First-principles data

With r2SCAN+U, we obtain for CoBa₂KO₄ [I4/mmm] an electron effective mass of 27.00 m_e. Calculations on Ibam SiSe2(010) on F-43m LuNiSb(110) with r2SCAN+rVV10 with HSE06 band edges yield a valence offset (film less substrate) of -1.47 eV and a conduction offset (film less substrate) of 0.838 eV. With r2SCAN+rVV10, we obtain for In₂BaP₂ [P2₁/m] an electron density of states mass of 0.52 m_e, an effective density of conduction states at 300 K of 9.3e+18 per cm³, a distance to the next conduction band of 0.28 eV, a hole mass of 0.68 m_e, a hole density of states mass of 0.94 m_e and an effective density of valence states at 300 K of 2.3e+19 per cm³. With DFT (PBEsol), we obtain for GaY₃Se₂ [C2/m] (remark: doubtful: it relaxed to a cell whose proportions differ from the given one's by over 8%) a volume of 23.6 Å³/atom. With r2SCAN meta-GGA, we obtain for a dilute Zn solute in CoMnGe₄ [I4/m] a heat of solution of Zn of -0.29 eV, a heat of solution of Zn at saturation of -0.27 eV and a change of volume by one atom of Zn of -1.2 Å³. Calculations on Ga₃ScO₆ [R3] (carriers: electrons) with a thermal average over PBEsol's bands (fitted to HSE06's) yield an electrons' conductivity mass on HSE06's bands of 0.342 mₑ. Calculations on Ge₂AsS₂ [C2/m] with r2SCAN+rVV10 yield a reflectance (450 nm) of 33 %, a reflectance (550 nm) of 29 %, a reflectance (633 nm) of 34 % and a reflectance (650 nm) of 33 %. With r2SCAN meta-GGA, we obtain for CuMnCr4S8 [F-43m] (at 600 K) a frequency below which heat is carried (50%) of 51 cm-1 and a frequency below which heat is carried (90%) of 128 cm-1. Calculations on NiWBaAs₂ [I4̄m2] with SevenNet-0 (machine-learned potential) yield a shear modulus (Hill average) of 13.26 GPa, a Young's modulus (Hill average) of 36.90 GPa, an elastic constant C11 of 77.93 GPa, an elastic constant C12 of 70.89 GPa, an elastic constant C13 of 49.21 GPa and an elastic constant C33 of 53.17 GPa. Calculations on C at the N position (C_{N}) (site 1 of 3) in N₅S₅Cl [C2/c] (1 out of 20) with r2SCAN+D3(BJ)-ATM yield a net spin moment of the cell of 1 μB and a largest spin moment on one atom of 0.186 μB. With r2SCANh, we obtain for GaAl₂LaN₄ [Pmm2] a calculated smallest direct gap of 2.643 eV. Calculations on ordered CrSb₀.₂₅P₁.₇₅ [P1] (5 GPa) with PBEsol+DMFT yield a calculated band gap of 0.00 eV. Calculations on Pnma Ir2Si(100) on P-3m1 Co2AlSi2(01-11) with r2SCAN+rVV10 yield a work of separation of 4.60 J/m², a shortest distance across of 2.27 Å and a contact potential of 0.00290 eV. Calculations on In₃PdSr₂ [P6₃/mmc] with r2SCAN meta-GGA yield a nearest neighbours (Pd–In) of 2.93 Å and a nearest neighbours (Sr–In) of 3.44 Å. Calculations on ZnSbS₃ [C2/m] with r2SCAN+D3(BJ) yield an electron effective mass of 0.61 m_e. With r2SCAN meta-GGA, we obtain for příbramite (CuSbSe₂) [Pnma] a lowest optical phonon at the zone centre (negative if imaginary) of 25.21 cm⁻¹.